## baddeleyite-type HfO2, vacancy-lutetium pair (V_O–Lu_Hf)
PBE0 results
complex binding energy (positive if bound) for Lu_Hf^{-1} + V_O^{+2} -> (Lu_Hf–V_O)^{+1}: 0.77 eV
complex binding energy (positive if bound) for Lu_Hf^{-1} + V_O^{+1} -> (Lu_Hf–V_O)^{0}: 0.50 eV
complex binding energy (positive if bound) for Lu_Hf^{-1} + V_O^{0} -> (Lu_Hf–V_O)^{-1}: 0.00 eV
complex binding energy (positive if bound) for Lu_Hf^{-1} + V_O^{-1} -> (Lu_Hf–V_O)^{-2}: -0.27 eV